First-principles data

At the r2SCAN level, Ba2C3Gd2ISi6W6 (P4/mmm) shows a calculated band gap Eg of 0.00 eV.